Computed values

Formula & Space group & Theory & Result \\
\hline
SnSi$_{7}$ & Amm2 & DFT (PBEsol) & cell volume 346.7 Å³; number of atoms in the cell 16 \\
HfTaN2 & P-3m1 & optB88-vdW & cell volume 45.55 Å³; number of atoms in the cell 4 \\
CsCl-type RhIn & Pm-3m & BEEF-vdW & cell volume 34.50 Å³; number of formula units Z 1; volume per atom 17.25 Å³ \\
titanyl sulfate (TiO(SO$_{4}$)) & Pnma & r2SCAN+rVV10 & cell volume (Z = 4) 381.4 Å³ \\
W$_{3}$RuCN$_{3}$ & P3m1 & SevenNet-l3i5 (machine-learned potential) & cell volume (Z = 1) 84.86 Å³; volume per atom 10.61 Å³ \\
B2 CdAg & - & SevenNet-l3i5 (machine-learned potential) & cell volume 39.18 Å³; number of atoms in the cell 2 \\
LuO$_{2}$ & P4/nmm & DFT (PBEsol) & cell volume 63.59 Å³; number of formula units Z 2 \\
cubic perovskite strontium zirconate & - & DFT-LDA & cell volume 69.07 Å³; number of formula units Z 1; volume per atom 13.81 Å³ \\
Cs3TlPb4 & Cmcm & DFT (r2SCAN) & cell volume (32 atoms) 1620 Å³; volume per atom 50.61 Å³ \\
NiSi$_{2}$O$_{5}$ & Pbcm & r2SCAN+U & cell volume 376.3 Å³; number of formula units Z 4; volume per atom 11.76 Å³ \\
Be$_{2}$SnSiAs$_{4}$ & I$\bar{4}$ & DFT (PBEsol) & cell volume 325.7 Å³; number of atoms in the cell 16 \\
MgSr & Pm$\bar{3}$m & DFT-LDA & cell volume (2 atoms) 67.15 Å³ \\
In2BP2As & Cm & PET-MAD-S 1.6 (machine-learned potential) & cell volume 250.9 Å³; number of atoms in the cell 12 \\
InAlP$_{2}$ & P$\bar{4}$m2 & DFT (PBE) & cell volume 93.61 Å³; number of atoms in the cell 4 \\
Hf$_{6}$NiGa$_{2}$ & P$\bar{6}$2m & PET-OMat-S (machine-learned potential) & cell volume (Z = 1) 174.2 Å³ \\
BiCuTe2 & P-3m1 & r2SCAN+rVV10 & cell volume (Z = 2) 231.2 Å³ \\